## Ni7V [Fm-3m], (001)-plane biaxial strain: +1%
DFT (PBEsol) results
DOS near EF (about ±0.2 eV): 1.269 states/eV per atom
near-EF spin polarization: -40.34 %
maximum site-projected spin moment: 0.610 Bohr magnetons
ΔE vs. the undeformed cell: 1.454 meV/atom
average in-plane stress (σxx + σyy)/2 (tensile > 0): 2.417 GPa

## (101) Mg2PdSn2 surface [I41/amd], 9.1 Å thick film
r2SCAN+rVV10 results
DOS near EF (about ±0.2 eV): 0.196 states/eV per atom

## CuSb3Ta2 [P-4m2]
DFT (PBEsol) results
DOS near EF (about ±0.2 eV): 0.545 states/eV per atom
GH: 80.59 GPa
Hill Young's modulus EH: 203.2 GPa
stiffness matrix element C11: 203.4 GPa
stiffness matrix element C12: 111.6 GPa
stiffness matrix element C13: 95.96 GPa

## FeCo7 [P-6m2], (11-20) surface, 4.9 Å film
HSE06 hybrid DFT results
remark: doubtful: the cells may differ in a second way, such as a distortion that only some of them made, so their differences needn't come from the stated change
DOS near EF (about ±0.2 eV): 0.186 states/eV per atom

## (11-20) N2Zr3 surface [R3m], 8.0 Å thick film
HSE06 hybrid DFT results
DOS near EF (about ±0.2 eV): 0.454 states/eV per atom

## Mo2Ta3W [P4/mmm]
MS-B86bl results
DOS near EF (about ±0.2 eV): 0.679 states/eV per atom

## Pd6SbTe2 [I4mm], (001)-plane biaxial strain: -1%
HSE06 hybrid DFT results
DOS near EF (about ±0.2 eV): 0.351 states/eV per atom
ΔE vs. the undeformed cell: 1.504 meV/atom
average in-plane stress (σxx + σyy)/2 (tensile > 0): -1.193 GPa

## (11-20) BiSbSnZn surface [R3m], 9.1 Å thick film
r2SCAN+SOC results
DOS near EF (about ±0.2 eV): 0.157 states/eV per atom

## NiPdPt2Sc4 [R-3m]
DFT (PBEsol) results
DOS near EF (about ±0.2 eV): 0.669 states/eV per atom

## Au3Pd [Pmm2]
DFT (PBEsol) results
DOS near EF (about ±0.2 eV): 0.338 states/eV per atom
average Fermi velocity: 8.808 10⁵ m/s
intraband plasma frequency ωp (isotropic average): 6.710 eV
directionally averaged resistivity–mean free path product: 10.01 10⁻¹⁶ Ω m²

## γ''-NbNi3 [I4/mmm], +1% uniaxial strain along [110]
HISS results
DOS near EF (about ±0.2 eV): 0.257 states/eV per atom
average Fermi velocity: 6.410 10⁵ m/s
ΔE vs. the undeformed cell: 0.984 meV/atom
tension-positive uniaxial stress: 2.678 GPa

## AlFe2Si [P4/mmm], (100)-plane biaxial strain: -3.6%
r2SCAN meta-GGA results
DOS near EF (about ±0.2 eV): 0.723 states/eV per atom
average Fermi velocity: 3.087 10⁵ m/s
ΔE vs. the undeformed cell: 38.88 meV/atom
average in-plane stress (σxx + σyy)/2 (tensile > 0): -16.88 GPa

## IrO6Ru2 [P-3m1], (0001)-plane biaxial strain: +0.8%
HSE06 hybrid DFT results
DOS near EF (about ±0.2 eV): 0.222 states/eV per atom

## ordered Ga2S0.5Se1.5Te [R3m]
HSE06+D3(BJ) results
DOS near EF (about ±0.2 eV): 0.196 states/eV per atom

## BaPtAl3 [I4mm]
DFT (PBEsol) results
DOS near EF (about ±0.2 eV): 0.542 states/eV per atom
GH: 34.65 GPa
Hill Young's modulus EH: 90.05 GPa
stiffness matrix element C11: 119.1 GPa
stiffness matrix element C12: 35.00 GPa
stiffness matrix element C13: 61.75 GPa

## Ga3AlNSb3 [Pmm2]
DFT (PBEsol) results
DOS near EF (about ±0.2 eV): 0.214 states/eV per atom

## SnTe4Ti [P3m1], (0001)-plane biaxial strain: -1.5%
DFT-LDA results
DOS near EF (about ±0.2 eV): 0.643 states/eV per atom
ΔE vs. the undeformed cell: 3.361 meV/atom
average in-plane stress (σxx + σyy)/2 (tensile > 0): -1.110 GPa

## (110) Mo2RuTi2 surface [I4/mmm], 8.7 Å thick film
WC results
DOS near EF (about ±0.2 eV): 0.760 states/eV per atom

## ordered Sn0.4Si0.4Ge0.2 [R3m], uniaxial strain ∥ [0001]: -2.4%
OFR2 results
DOS near EF (about ±0.2 eV): 0.036 states/eV per atom

## Ag2Au6Mn [C2/m], (100) in-plane biaxial strain of +2.4%, no out-of-plane cell relaxation
DFT (PBEsol) results
DOS near EF (about ±0.2 eV): 0.314 states/eV per atom
near-EF spin polarization: -4.44 %
maximum site-projected spin moment: 4.153 Bohr magnetons
ΔE vs. the undeformed cell: 18.40 meV/atom
average in-plane stress (σxx + σyy)/2 (tensile > 0): 6.871 GPa

## Cr2Rh3Zn [P4/mmm]
DFT (PBEsol) results
DOS near EF (about ±0.2 eV): 1.072 states/eV per atom
near-EF spin polarization: 81.23 %
maximum site-projected spin moment: 2.228 Bohr magnetons

## HfAg2 [P4/nmm], at 5 GPa
r2SCAN+SOC results
DOS near EF (about ±0.2 eV): 0.330 states/eV per atom

## Pd2VZn [P4/mmm]
HSE06 hybrid DFT results
DOS near EF (about ±0.2 eV): 0.387 states/eV per atom
average Fermi velocity: 5.646 10⁵ m/s
GH: 80.90 GPa
Hill Young's modulus EH: 211.0 GPa
stiffness matrix element C11: 338.1 GPa
stiffness matrix element C12: 73.51 GPa

## (10-10) Co2IrTi3 surface [P-3m1], 11.0 Å thick film
BEEF-vdW results
DOS near EF (about ±0.2 eV): 0.849 states/eV per atom
near-EF spin polarization: 20.85 %
maximum site-projected spin moment: 1.143 Bohr magnetons

## PtBiTe [Pmn21], +2.4% uniaxial strain along [001], other dimensions held
MS2 results
DOS near EF (about ±0.2 eV): 0.540 states/eV per atom

## F6LiNaV [P312]
OFR2 results
DOS near EF (about ±0.2 eV): 0.849 states/eV per atom
near-EF spin polarization: 100 %
maximum site-projected spin moment: 0.986 Bohr magnetons

## (101) AgCa5Pd4 surface [P4/mmm], 3.4 Å thick film
HISS results
remark: doubtful
DOS near EF (about ±0.2 eV): 0.500 states/eV per atom

## Ni2Ge (dinickel germanide) [P63/mmc], uniaxial strain ∥ [11-20]: +0.8%
DFT (PBEsol) results
DOS near EF (about ±0.2 eV): 0.606 states/eV per atom
ΔE vs. the undeformed cell: 0.351 meV/atom
tension-positive uniaxial stress: 1.240 GPa

## HgPd3 [I4/mmm]
HSE06 hybrid DFT results
DOS near EF (about ±0.2 eV): 0.338 states/eV per atom
average Fermi velocity: 4.704 10⁵ m/s

## Ti2CN [C2/m]
rMS-RPBEl results
DOS near EF (about ±0.2 eV): 0.309 states/eV per atom

## B2Co3Hf [P6/mmm], lattice parameters set to VCo3B2 values
HSE06 hybrid DFT results
DOS near EF (about ±0.2 eV): 0.168 states/eV per atom
near-EF spin polarization: 50.95 %
maximum site-projected spin moment: 0.478 Bohr magnetons

## AlGeTi [P-62m], lattice parameters set to ScAlGe values
DFT-LDA results
DOS near EF (about ±0.2 eV): 0.944 states/eV per atom
maximum site-projected spin moment: 0.001 Bohr magnetons